Calculations on BiZrSbO6 in P-31c with r2SCAN shifted to the HSE06 gap yield an onset of direct absorption at 1 per μm of 3.88 eV, a calculated onset above band gap of 0.46 eV, an onset of direct absorption at 10 per μm of 4.78 eV, a direct absorption at 589 nm of 0.00 per μm and an efficiency of an ideal solar cell 0.5 μm thick by direct absorption of 0.7 %.
Calculations on C24H20Mn3N10O10 in P-1, #2 with r2SCAN+rVV10 shifted to the HSE06 gap yield an onset of direct absorption at 1 per μm of 3.01 eV, a calculated onset above band gap of 0.08 eV, an onset of direct absorption at 10 per μm of 4.88 eV, a direct absorption at 589 nm of 0.00 per μm and an efficiency of an ideal solar cell 0.5 μm thick by direct absorption of 4.3 %.
Calculations on RhInF6 in R-3, #148 with r2SCAN shifted to the HSE06 gap yield an onset of direct absorption at 1 per μm of 4.18 eV, a calculated onset above band gap of 0.18 eV, an onset of direct absorption at 10 per μm of 4.38 eV, a direct absorption at 589 nm of 0.00 per μm and an efficiency of an ideal solar cell 0.5 μm thick by direct absorption of 0.0 %.
With r2SCAN shifted to the HSE06 gap, we obtain for AlVO4 in C2/m an onset of direct absorption at 1 per μm of 3.97 eV, a calculated onset above band gap of 0.09 eV, an onset of direct absorption at 10 per μm of 4.08 eV, a direct absorption at 589 nm of 0.00 per μm and an efficiency of an ideal solar cell 0.5 μm thick by direct absorption of 0.0 %.
Calculations on C8H6AgNO2 in P2_1/c, #14 with r2SCAN+rVV10 shifted to the HSE06 gap yield an onset of direct absorption at 1 per μm of 3.51 eV, a calculated onset above band gap of 0.12 eV, a direct absorption at 589 nm of 0.00 per μm and an efficiency of an ideal solar cell 0.5 μm thick by direct absorption of 1.2 %.
With r2SCAN shifted to the HSE06 gap, we obtain for AuHo3O6 in P-1, #2 (remark: 4f levels left out) an onset of direct absorption at 1 per μm of 3.69 eV, a calculated onset above band gap of 0.14 eV, an onset of direct absorption at 10 per μm of 4.24 eV, a direct absorption at 589 nm of 0.00 per μm and an efficiency of an ideal solar cell 0.5 μm thick by direct absorption of 0.6 %.
With r2SCAN shifted to the HSE06 gap, we obtain for Cm2(CN2)3 in C2/m an onset of direct absorption at 1 per μm of 3.86 eV, a calculated onset above band gap of 0.15 eV, an onset of direct absorption at 10 per μm of 4.41 eV, a direct absorption at 589 nm of 0.00 per μm and an efficiency of an ideal solar cell 0.5 μm thick by direct absorption of 0.1 %.
Calculations on C11H15N5S in P-1, #2 with r2SCAN+rVV10 shifted to the HSE06 gap yield an onset of direct absorption at 1 per μm of 4.21 eV, a calculated onset above band gap of 0.14 eV, an onset of direct absorption at 10 per μm of 5.23 eV, a direct absorption at 589 nm of 0.00 per μm and an efficiency of an ideal solar cell 0.5 μm thick by direct absorption of 0.0 %.